BaCdH<sub>4</sub> (Cmc2<sub>1</sub>)
functional: r²SCAN
total magnetic moment: 0.00 μB/formula unit

AgCuInGaSe<sub>4</sub> (I-4)
functional: r2SCAN+rVV10
net magnetic moment: 0.00 μB/formula unit

CeMgZr<sub>3</sub>N<sub>6</sub> (P2<sub>1</sub>/m)
functional: r²SCAN
magnetic moment: 0.00 μB/formula unit

alluaudite-type NaMn<sub>3</sub>(HPO<sub>4</sub>)<sub>2</sub>(PO<sub>4</sub>)
functional: r2SCAN+U
magnetic moment: 0.00 μB per formula unit

Ta<sub>3</sub>Mn<sub>8</sub>In (P3m1)
functional: r²SCAN
magnetic moment per formula unit: 0.00 μB

NiZr2O5 (Pnma)
functional: r2SCAN+U
net moment per formula unit: 0.00 μB

Hf<sub>3</sub>Te<sub>2</sub> (I4/mmm)
functional: r2SCAN+rVV10
net moment: 0.00 μB per formula unit

OsSb<sub>2</sub>O<sub>7</sub> (P2<sub>1</sub>/c)
functional: r2SCAN+rVV10
total magnetic moment: 0.00 μB per formula unit